1. 2H-zinc monosulfide: PET-OMat-S (machine-learned potential) cell volume (Z = 2) 80.90 Å³
2. K1 Mn1 Rh1 S3 (Cmcm, No. 63): DFT-r2SCAN unit cell volume 494.4 Å³, number of atoms in the cell 24
3. Y6InAlN8 (C2/m): DFT-PBEsol conventional cell volume 426.8 Å³, number of formula units Z 2, volume per atom 13.34 Å³
4. filled skutterudite LaRu4Sb12: PBE+D3 volume of the conventional unit cell (Z = 2) 798.7 Å³
5. S7 Se1 Si4 (Cccm, No. 66): r2SCAN+rVV10 conventional cell volume 2374 Å³, number of formula units Z 8
6. Ga1 Ge1 Ir1 Ni1 (R3, No. 146): DFT-r2SCAN cell volume (hexagonal axes) 652.8 Å³, number of atoms in the cell 48
7. BaMg2Bi2 (P-3m1): DFT-PBE unit cell volume 174.9 Å³, number of formula units Z 1
8. Al1 Ga4 In1 N1 Sb5 (Cm, No. 8): DFT-r2SCAN cell volume 632.3 Å³, number of formula units Z 2
9. Mg4SSe3 (Pm-3m): PET-OMat-S (machine-learned potential) volume of the unit cell 161.3 Å³, number of formula units Z 1, volume per atom 20.16 Å³
10. Cl6 Nb1 Tl1 (C2/c, No. 15): r2SCAN+rVV10 volume of the conventional unit cell 822.1 Å³, number of formula units Z 4
11. wurtzite boron monophosphide (P63mc, No. 186): CAM-B3LYP unit-cell volume 46.37 Å³, number of formula units Z 2, volume per atom 11.59 Å³
12. CsSc16Hf12B6S24 (P-6m2): r2SCAN+rVV10 cell volume (Z = 1) 998.3 Å³
13. Cd1 H7 Re1 Sr1 (Imm2, No. 44): DFT-r2SCAN volume of the unit cell 223.8 Å³, number of formula units Z 2
14. Co2Ti10N5I3 (P-4m2): DFT-r2SCAN volume of the conventional unit cell 706.8 Å³, number of formula units Z 2, volume per atom 17.67 Å³
15. Al2 As5 Ga1 In2 (I-4m2, No. 119): DFT-PBEsol volume of the conventional unit cell (20 atoms) 496.3 Å³, volume per atom 24.81 Å³
16. CsCl-type TiRu: vdW-DF2 unit cell volume 31.00 Å³, number of atoms in the cell 2